Simulation summary

BaZn (Pm-3m) by DFT-PBE → DOS near E_F (about ±0.2 eV) 0.764 states/eV per atom, Fermi velocity averaged over the Fermi surface 6.128 10⁵ m/s
ZrS (P4/nmm), [100]–[001] shear strain: +2.25% by DFT (LDA) → DOS near E_F (about ±0.2 eV) 0.658 states/eV per atom
VTaB2 (P-6m2) by DFT-PBE → DOS near E_F (about ±0.2 eV) 0.181 states/eV per atom, Fermi velocity averaged over the Fermi surface 4.023 10⁵ m/s
NbVC2 (P3m1), constrained to the NbSiC2 lattice by DFT (r2SCAN) → DOS near E_F (about ±0.2 eV) 0.740 states/eV per atom, Fermi velocity averaged over the Fermi surface 3.609 10⁵ m/s, ħω_p (directional average) 5.040 eV, bare in-plane plasma frequency ω_p,ab 4.003 eV, intraband plasma frequency ω_p (E ∥ c) 6.646 eV, mean ρ_0 × λ over crystal directions 8.218 10⁻¹⁶ Ω m²
MgAgSb (F-43m), at 3 GPa by WC → DOS near E_F (about ±0.2 eV) 0.149 states/eV per atom
LaAuGe (P63mc) by DFT (r2SCAN) (remark: doubtful) → DOS near E_F (about ±0.2 eV) 0.197 states/eV per atom
NbC (Pm-3m), constrained to the NbO lattice by DFT (LDA) → DOS near E_F (about ±0.2 eV) 0.852 states/eV per atom
Ir, at 8 GPa by DFT-PBE → DOS near E_F (about ±0.2 eV) 0.936 states/eV per atom, Fermi velocity averaged over the Fermi surface 7.778 10⁵ m/s
B2 SiOs by AM05 → DOS near E_F (about ±0.2 eV) 0.125 states/eV per atom, G_VRH 151.6 GPa, E_VRH 393.8 GPa, elastic stiffness coefficient c11 641.6 GPa, elastic stiffness coefficient c12 168.1 GPa, elastic stiffness coefficient c44 111.6 GPa
TiTaCu2 (P-6m2) by DFT-PBEsol → DOS near E_F (about ±0.2 eV) 0.995 states/eV per atom, ħω_p (directional average) 4.533 eV, bare in-plane plasma frequency ω_p,ab 4.388 eV, intraband plasma frequency ω_p (E ∥ c) 4.810 eV, mean ρ_0 × λ over crystal directions 9.641 10⁻¹⁶ Ω m², resistivity–mean free path product in the basal plane 10.00 10⁻¹⁶ Ω m²
CrB-type VB by DFT (r2SCAN) → DOS near E_F (about ±0.2 eV) 0.274 states/eV per atom, Fermi velocity averaged over the Fermi surface 4.117 10⁵ m/s, ħω_p (directional average) 4.184 eV, mean ρ_0 × λ over crystal directions 13.12 10⁻¹⁶ Ω m²
α-Ta2C (P-3m1), at 9 GPa by DFT-PBEsol → DOS near E_F (about ±0.2 eV) 0.229 states/eV per atom, Fermi velocity averaged over the Fermi surface 4.409 10⁵ m/s, ħω_p (directional average) 3.682 eV, bare in-plane plasma frequency ω_p,ab 3.563 eV, mean ρ_0 × λ over crystal directions 22.11 10⁻¹⁶ Ω m², resistivity–mean free path product in the basal plane 23.54 10⁻¹⁶ Ω m²
NiIn2O4 (I4/mmm) by DFT (r2SCAN) → DOS near E_F (about ±0.2 eV) 0.099 states/eV per atom, spin polarisation in the vicinity of the Fermi level 27.29 %, largest atomic spin magnetic moment 1.450 μB
Zr3CN2 (I4/mmm), (001) surface, 14.0-Å-thick slab by DFT-PBE → DOS near E_F (about ±0.2 eV) 0.275 states/eV per atom
YGa2 (P6/mmm) by DFT-PBEsol → DOS near E_F (about ±0.2 eV) 0.415 states/eV per atom, Fermi velocity averaged over the Fermi surface 6.433 10⁵ m/s, G_VRH 58.75 GPa, E_VRH 142.0 GPa, elastic stiffness coefficient c11 190.6 GPa, elastic stiffness coefficient c12 54.44 GPa
ordered Hf0.5Zr0.5C (R-3m) by DFT-PBE → DOS near E_F (about ±0.2 eV) 0.147 states/eV per atom